Calculated properties

formula & space group & case & theory & remark & result \\
\hline
Mn2SiB2 & Cmmm & - & DFT-r2SCAN & - & magnetic moment 0.00 μB/atom \\
tetragonal WSi2 & I4/mmm & electrons & HSE06 + SOC & - & Seebeck coefficient at 900 K (doping 1e+18 per cm³) 0 μV/K; Seebeck coefficient at 900 K (doping 1e+19 per cm³) 0 μV/K; Seebeck coefficient at 900 K (doping 1e+20 per cm³) 0 μV/K; Seebeck coefficient at 900 K (doping 1e+21 per cm³) -6 μV/K \\
ZnBeO2 & I-42d & valence-band holes & r2SCAN + SOC & - & highest power factor over relaxation time (300 K) 23 ×10¹⁰ W/(m K² s); highest power factor over relaxation time (600 K) 49 ×10¹⁰ W/(m K² s); highest power factor over relaxation time (900 K) 60 ×10¹⁰ W/(m K² s) \\
Cu2Zn3NiV4O16 & C2/m & - & r2SCAN+U & - & formation energy -1.88 eV/atom \\
Ba2ScTaS6 & R-3m & - & DFT-r2SCAN & - & volume 24.6 Å³/atom \\
Ti2AlGe3 & Amm2 & - & DFT-r2SCAN & - & absorption of a small sphere in water (400 to 700 nm) 9.6 μm²/μm³; absorption of a small sphere in water (700 to 1350 nm) 4.4 μm²/μm³ \\
film of ZnTe(110) on InGaAs2(100) [zincblende (110)] & - & - & r2SCAN+rVV10 & not checked against measurements & valence offset (film less substrate) -0.11 eV; conduction offset (film less substrate) 1.23 eV \\
Mn2Ga2Si & P-3m1 & - & DFT-r2SCAN & - & volume 14.4 Å³/atom \\